Simulation summary

[DFT-r2SCAN] Sr2ZnSiS5 in Pbca: volume of the conventional unit cell = 1704 Å³, number of atoms in the cell = 72
[rev-vdW-DF2] Bi8S3 in R-3m: volume of the conventional unit cell (hexagonal axes) = 1019 Å³, number of formula units Z = 3
[DFT-r2SCAN] CaMg2PAs in Cm: cell volume V = 224.1 Å³, number of atoms in the cell = 10
[DFT (LDA)] rubidium tantalate in Pm-3m: unit cell volume = 63.54 Å³, number of atoms in the cell = 5